Computed values

Rb7Mn2I11 (C2/c) by r2SCAN+U+rVV10 (remark: the magnetic order is undecided) => total spin moment 0.00 μB per formula unit